Calculated properties

r2SCAN0 run on Li₁₁Mg₂Ga₅Al₆O₂₄ (No. 12) finished: magnetic moment = 0.00 μB per formula unit
r2SCAN+rVV10 run on LaCuGeTe₂Se (No. 63) finished: magnetic moment = 0.00 μB per formula unit